Calculated properties

Ca₃O₂ (space group P4/nmm) by r2SCAN => ρ 2.72 g/cc, energy relative to competing phases 35 meV/atom, cohesive energy per atom 4.93 eV atom⁻¹, density of states at the Fermi level 0.05 per eV per atom